Within GGA-PBE, B1 RbF is found to have a conventional cell volume of 189.2 Å³, a number of formula units Z of 4 and a volume per atom of 23.65 Å³.
trigonal HfTa₂C₃ (P3̄m1) was studied in HSE, where its cell volume V equals 161.7 Å³ and its number of formula units Z equals 2.
orthorhombic W₃Mo (Cmmm) was studied in GGA-PBE, where its cell volume V equals 128.4 Å³ and its number of formula units Z equals 2.
Within PET-OMAD-S (machine-learned potential), hexagonal close-packed Zn is found to have a cell volume (2 atoms) of 28.32 Å³.